When the (130) face of K2GeAs2 [Ibam] (top layer K, then As and As, from the bulk band edges) is calculated with HSE06, the surface ionization energy is 2.86 eV.
When the (001) face of Rb3NaTiO4 [P2_1/c] (top layer Rb, then O, Rb and RbNa, from the bulk band edges) is calculated with HSE06, the surface ionization energy is 4.30 eV.
When the (20-1) face of Tl2Hg3S4 [C2/c] (top layer S, then Hg and Tl, from the bulk band edges) is calculated with r2SCAN+rVV10, the surface ionization energy is 5.73 eV.
When the (10-14) face of YZnPO [R-3m] (top layer ZnO, then P, from the bulk band edges) is calculated with r2SCAN, the surface ionization energy is 4.25 eV.
We ran r2SCAN+U on the (10-10) face of Ba3HfTa2Se9 [P6_3/mmc] and found that its surface ionization energy is 4.58 eV.
When the (01-14) face of TlAl(SO4)2 [P-3m1] (top layer 2 O, then O, from the bulk band edges) is calculated with r2SCAN, the surface ionization energy is 7.00 eV.
We ran HSE06 on the (001) face of BaAg2SiS4 [I222] (top layer Ag, then 2 S, from the bulk band edges) and found that its surface ionization energy is 5.17 eV.
We ran r2SCAN on the (100) face of Ge2MoO7 [C2] and found that its surface ionization energy is 8.18 eV.
When the (100) surface of PdH2S4O14 [P21/c] (ending in H over O, from the bulk band edges) is calculated with HSE06, the surface ionization energy is 8.48 eV.
We ran HSE06 on the (101) face of NdZnAsO [P4/nmm] (top layer As, then ZnO, from the bulk band edges) (remark: 4f levels left out) and found that its surface ionization energy is 4.98 eV.
We ran HSE06 on the (010) face of C14H16N2O8Zn [P-1] (top layer a half layer of H, then 2 H and O, from the bulk band edges) and found that its surface ionization energy is 6.07 eV.
When the (10-13) face of SrAl12O19 [P6_3/mmc] (top layer a half layer of O, then SrAl, O, Al, 2 O, 2 Al (out of 3 Al) and Al2O2, from the bulk band edges) is calculated with r2SCAN, the surface ionization energy is 6.09 eV.